{"formula": "Rb2AgNbS4", "sg": "Fddd", "case": "point defect H_i", "xc": "r2SCAN+rVV10 with HSE06 band edges", "transition level above valence band (+1/0) [eV]": 1.82, "transition level below conduction band (+1/0) [eV]": 1.31, "transition level above valence band (0/-1) [eV]": 2.08, "transition level below conduction band (0/-1) [eV]": 1.05}
{"formula": "ordered ZnSnAs0.5P1.5", "sg": "C2", "case": "point defect Ni_Sn", "xc": "HSE06 hybrid DFT", "transition level above valence band (-1/-2) [eV]": 0.72, "transition level below conduction band (-1/-2) [eV]": 0.67}
{"formula": "MgCuP", "sg": "Pnma", "case": "point defect Ni_Mg", "xc": "DD-RSH-CAM", "transition level above valence band (0/-1) [eV]": 0.23, "transition level below conduction band (0/-1) [eV]": 0.27}
{"formula": "AuAlSe2", "sg": "Ibam", "case": "point defect F_Se", "xc": "r2SCAN+rVV10 with HSE06 band edges", "transition level above valence band (+1/-1) [eV]": 0.38, "transition level below conduction band (+1/-1) [eV]": 1.66}
{"formula": "K3B6O10Br", "sg": "R3m", "case": "point defect V_O, at (0, 0, 0.66), Wyckoff 3a", "xc": "r2SCAN with HSE06 band edges", "remark": "further charges may be stable", "transition level above valence band (+2/+1) [eV]": 3.14, "transition level below conduction band (+2/+1) [eV]": 3.52, "transition level above valence band (+1/0) [eV]": 3.14, "transition level below conduction band (+1/0) [eV]": 3.51}
{"formula": "MgHg2S3", "sg": "Imm2", "case": "Hg vacancy", "xc": "r2SCAN+rVV10 with HSE06 band edges", "remark": "further charges may be stable", "transition level above valence band (+4/+2) [eV]": 0.20, "transition level below conduction band (+4/+2) [eV]": 1.34, "transition level above valence band (+2/0) [eV]": 0.53, "transition level below conduction band (+2/0) [eV]": 1.01, "transition level above valence band (0/-2) [eV]": 0.76, "transition level below conduction band (0/-2) [eV]": 0.77}
{"formula": "Cu2CdSiTe2Se2", "sg": "Fmm2", "case": "point defect P_Si", "xc": "r2SCAN+rVV10 with HSE06 band edges", "transition level above valence band (+1/0) [eV]": 0.74, "transition level below conduction band (+1/0) [eV]": 0.44, "transition level above valence band (0/-1) [eV]": 0.98, "transition level below conduction band (0/-1) [eV]": 0.20}
{"formula": "strontium yttrium tantalate", "sg": "P21/c", "case": "point defect Sr_Y", "xc": "HSE06 hybrid DFT", "transition level above valence band (+1/0) [eV]": 0.72, "transition level below conduction band (+1/0) [eV]": 4.75, "transition level above valence band (0/-1) [eV]": 0.75, "transition level below conduction band (0/-1) [eV]": 4.72}